Calculated properties

With DFT (r2SCAN), we obtain for Al3Ni3RuTi in Amm2, orthorhombic (-1.6% uniaxial strain along [100]) an atomic volume of 12.5 A^3/atom.